Computed values

* Ti5W4Al2B4C5 (P63/mmc): r2SCAN shear modulus 169 GPa, Young's modulus 414 GPa
* Mo5Ge3 (I4/mcm): r2SCAN vibrational free energy (50 K) 34 meV/atom, vibrational free energy (100 K) 32 meV/atom, vibrational free energy (200 K) 16 meV/atom, vibrational free energy (298 K) -11 meV/atom, vibrational free energy (600 K) -134 meV/atom, vibrational free energy (1000 K) -358 meV/atom
* BaFeN2 (No. 64): r2SCAN volume 15.8 Å³ per atom
* SrCoF5 (No. 15): r2SCAN+U energy above hull 0.0 meV/atom, density 3.63 g/cm³
* CsSmGeSe4 (No. 19): r2SCAN+rVV10 nearest neighbours (Ge–Se) 2.32 Å, nearest neighbours (Sm–Se) 2.95 Å, nearest neighbours (Cs–Se) 3.50 Å
* glassy Al0.63Mg0.21Zr0.16O1.475: r2SCAN+rVV10 (remark: a learned potential made the glass; this method failed its lab check; its conductivities tend to be low) Allen-Feldman thermal conductivity (100 K) 0.524 W/(m K), Allen-Feldman thermal conductivity (150 K) 0.819 W/(m K), Allen-Feldman thermal conductivity (200 K) 1.05 W/(m K), Allen-Feldman thermal conductivity (250 K) 1.21 W/(m K), Allen-Feldman thermal conductivity (400 K) 1.48 W/(m K), Allen-Feldman thermal conductivity (500 K) 1.57 W/(m K)
* Sc2OSe2 (No. 12): HSE06 calculated least direct gap 2.48 eV, calculated band gap with spin-orbit coupling 1.90 eV
* SrLaON (No. 51), temperature: 300 K: r2SCAN cubic forces at classical thermal displacements percent of harmonic 16, four phonon percent of heat carrying phonons scattering 7, tunnelling percent of conductivity 2
* VPd5Pt5 (P1): r2SCAN field gradient Vzz (V) -0.96 ×10²¹ V/m², field gradient's asymmetry (V) 0.93, quadrupole coupling size (V) 1.21 MHz, highest NQR line (V) 0.235 MHz
* C16H19NO2S (P-1): r2SCAN+rVV10 energy above hull 153 meV/atom, cohesive energy 4.80 eV/atom, density 1.38 g/cm³
* C7H4O6Ru (No. 14), 99Ru Mössbauer spectrum: r2SCAN+rVV10 isomer shift against Ru metal (Ru) -0.09 mm/s, quadrupole coupling (Ru) -0.73 mm/s, field gradient Vzz (Ru) -9.39 ×10²¹ V/m², field gradient's asymmetry (Ru) 0.85
* Au6Zn12Sn (No. 166): r2SCAN electrons per atom (filled shells, Sn 5p) 3.2, band centre from the Fermi level (filled shells, Sn 5p) -3.00 eV